DFT results

Compound, Space group, Case, Method, Calculated widest gap in the density of states around EF [eV], Calculated occupied-unoccupied gap [eV], experiment
Sb2Te5, -, 2D sheet, PBEsol, 0.752, 0.752, -
4H-ZnS, -, -, HSE06, 3.339, 3.339, band gap = 3.85 eV (4H)
triclinic Hg2SnCs2Te4, P-1, "neutral Hg-on-Sn antisite, 36-atom cell", M06-SX, 1.300, 1.300, -
trigonal AgMgCl3, P-31m, -, OFR2, 3.245, 3.245, -
cubic InN, F-43m, -, HSE06, 0.488, 0.488, "band gap = 0.61 eV (zincblende, direct)"
cubic CuBC4N4, P-43m, -, HLE17, 3.696, 3.696, -
orthorhombic AlNa3As2, Ibam, "P replacing As, 1 in 16", LDA, 0.848, 0.848, -
monoclinic SnGaMgN3, Cc, "neutral N vacancy defect (next to 2 Ga, 1 Mg and 1 Sn), 36-atom cell", HSE06, 2.673, 0.000, -